Task: estimate the r2SCAN+rVV10 result for amorphous Al72La28 oxide (remark: a learned potential made the glass).
Answer: harmonic heat capacity (100 K) 0.196 J/(g K), harmonic heat capacity (150 K) 0.306 J/(g K), harmonic heat capacity (200 K) 0.399 J/(g K), harmonic heat capacity (250 K) 0.472 J/(g K), harmonic heat capacity (300 K) 0.529 J/(g K) and harmonic heat capacity (400 K) 0.606 J/(g K)

Task: estimate the DFT-r2SCAN result for Bi2MgRhO6 (P21/c).
Answer: shear modulus 65.2 GPa, Young's modulus 163 GPa, Poisson ratio 0.25, density 8.71 g/cm³, hydrostatic bulk modulus 107 GPa and universal anisotropy index 0.16

Task: estimate the DFT-r2SCAN result for a neutral vacancy on the O sublattice in Sr4Ga2O7 (P21/c) (lattice site 4e, (x, y, z) = (0.5, 0.68, 0.67), at the O-rich chemical potential).
Answer: defect formation energy 4.42 eV

Task: estimate the r2SCAN+U result for SrZnMn(PO4)2 (P-1) (temperature: 300 K).
Answer: frequency below which heat is carried in 100 nm grains (50%) 58 cm-1 and frequency below which heat is carried in 100 nm grains (90%) 155 cm-1

Q: What does DFT-r2SCAN give for BaSr3Ti2Tc2O12 (P4/mmm)?
A: The net moment is 0.00 μB/atom.

Q: What does DFT-PBEsol give for Fe3Ni20B6 (Fm-3m)?
A: The current weighted mean free path at 300 K is 10 nm and the currents spin polarisation towards the majority is 53 %.

Task: estimate the MS-B86bl result for tetragonal YSi2.
Answer: density of states within about 0.4 eV of the Fermi level 0.412 states/eV per atom

Task: estimate the DFT-r2SCAN result for Pb3Si2B6O16 (P-1).
Answer: mean Bader basin volume (Pb) 20.6 Å³, mean Bader basin volume (Si) 2.7 Å³, mean Bader basin volume (B) 1.3 Å³ and mean Bader basin volume (O) 13.7 Å³

Q: What does DFT-HSE06 give for a randomly substituted solid solution of GaPAs (As fraction 0.25) (P63mc)?
A: The computed band gap with spin-orbit coupling is 1.91 eV.
In the lab, GaP0.75As0.25 (alloy, F-43m) shows a band gap of 2.12 eV (300 K, indirect, single-crystal epitaxial film, optical measurement).

Q: What does DFT-r2SCAN give for Nb3Ir (Pm-3n)?
A: The shear modulus is 111 GPa, the Young's modulus is 287 GPa, the Poisson ratio is 0.30, the density is 11.5 g/cm³, the hydrostatic bulk modulus is 234 GPa and the universal anisotropy index is 0.50.
When it is measured, the density is 11.52 g/cm³.

Task: estimate the DFT-r2SCAN result for Y6Si2PTe3 (C2/m).
Answer: computed band gap 0.00 eV

Q: What does r2SCAN+rVV10 give for Pn-3m SiC2N4(100) on Fm-3m SrS(100)?
A: The shortest distance across is 2.11 Å.

Q: What does r2SCAN+rVV10 give for Sr3Al2P4 (Pnnm) (at 600 K)?
A: The median free path (heat carriers) is 19 nm, the median speed (heat carriers) is 2.7 km/s and the median lifetime (heat carriers) is 6.6 ps.

Task: estimate the DFT-r2SCAN result for Y4NiPd3 (Pm).
Answer: elastic constant (C11) 125 GPa, elastic constant (C12) 86.9 GPa, elastic constant (C13) 59.9 GPa, elastic constant (C22) 121 GPa, elastic constant (C23) 79.0 GPa and elastic constant (C33) 105 GPa

Q: What does r2SCAN+U give for CuCoScF7 (Cmc21)?
A: The computed least direct gap is 1.82 eV.

Task: estimate the r2SCAN+rVV10 result for Rb2MnZr3S8 (R3m).
Answer: computed band gap 0.79 eV

Q: What does DFT-r2SCAN give for Ru2GaGe (P4/mmm)?
A: The interband ε2 (3 eV) is 13 and the interband ε2 (5 eV) is 7.1.

Q: What does r2SCAN+rVV10 with HSE06 band edges give for Pnnm RuSb2(110) on F-43m ZnSe(110)?
A: The valence offset (film less substrate) is 0.78 eV and the conduction offset (film less substrate) is -1.04 eV.

Task: estimate the r2SCAN + spin-orbit coupling result for valence-band holes in MgSnO3 (I4/mcm).
Answer: Seebeck coefficient at 300 K (doping 1e+18 per cm³) 816 μV/K, Seebeck coefficient at 300 K (doping 1e+19 per cm³) 618 μV/K, Seebeck coefficient at 300 K (doping 1e+20 per cm³) 419 μV/K and Seebeck coefficient at 300 K (doping 1e+21 per cm³) 221 μV/K

Q: What does DFT-r2SCAN give for ordered Mg0.625Zn0.375 (I4/mcm)?
A: The states at the Fermi level is 0.38 per eV per atom.

Q: What does DFT-HSE06 give for GeZrO3 (P4mm)?
A: The onset of strong absorption (10 per μm) is 4.456 eV, the reflectance at 589 nm is 14.86 %, the refractive index at 589 nm is 2.255, the extinction coefficient at 589 nm is 0.000, the refractive index at 193 nm is 2.627 and the extinction coefficient at 193 nm is 0.999.

Q: What does HSE06 + spin-orbit coupling give for holes in Ca5As3F (I4/mcm)?
A: The highest power factor over relaxation time (with a coefficient of at least 100 microvolt per K, 300 K) is 3.6 ×10¹⁰ W/(m K² s).

Task: estimate the r2SCAN+U result for Co2IrO6 (P42/mnm).
Answer: elastic constant (C11) 313 GPa, elastic constant (C12) 270 GPa, elastic constant (C13) 172 GPa, elastic constant (C33) 564 GPa, elastic constant (C44) 149 GPa and elastic constant (C66) 251 GPa

Task: estimate the r2SCAN+U result for bartelkeite (PbFeGe3O7(OH)2·H2O).
Answer: field gradient Vzz (Pb) 9.23 ×10²¹ V/m², field gradient's asymmetry (Pb) 0.27, field gradient Vzz (Fe) 13.8 ×10²¹ V/m² and field gradient's asymmetry (Fe) 0.39

Q: What does DFT-r2SCAN give for MgCdGe2P4 (I-4)?
A: The field gradient Vzz (Mg) is 1.06 ×10²¹ V/m², the field gradient's asymmetry (Mg) is 0.00, the quadrupole coupling size (Mg) is 5.12 MHz, the highest NQR line (Mg) is 1.54 MHz, the field gradient Vzz (Cd) is 4.96 ×10²¹ V/m² and the field gradient's asymmetry (Cd) is 0.00.

Q: What does DFT-PBEsol give for TaTiCo2 (Pmmm) (Pmmm atomic arrangement) (remark: doubtful)?
A: The density of states within about 0.4 eV of the Fermi level is 1.133 states/eV per atom, the spin polarisation near the Fermi level is 8.37 % and the largest spin moment on one atom is 0.821 μB.

Task: estimate the r2SCAN+U result for PbCoPuO6 (P-31c).
Answer: energy above hull 89 meV/atom, density 8.04 g/cm³ and formation energy with spin-orbit coupling -1.863 eV/atom

Task: estimate the DFT-r2SCAN result for Co2Ir (Cm).
Answer: energy of formation 0.02 eV/atom

Task: estimate the DFT-r2SCAN result for Ca3Au2In9 (Immm).
Answer: states at the Fermi level per eV per atom of its element (Ca 3d) 0.28, states at the Fermi level per eV per atom of its element (Au 5d) 0.069, states at the Fermi level per eV per atom of its element (In 5s) 0.059 and states at the Fermi level per eV per atom of its element (In 5p) 0.22

Task: estimate the PBEsol+D3 result for Na4AlGa3P4H4 (Cm).
Answer: computed band gap 1.87 eV

Task: estimate the DFT-r2SCAN result for Fe6Al2B (Fm-3m).
Answer: density 6.28 g/cm³

Task: estimate the DFT-r2SCAN result for CaMg4In2 (P42/mnm).
Answer: electrons per atom (filled shells, In 5s) 1.6, band centre from the Fermi level (filled shells, In 5s) -5.75 eV, electrons per atom (filled shells, In 5p) 3.8 and band centre from the Fermi level (filled shells, In 5p) -1.96 eV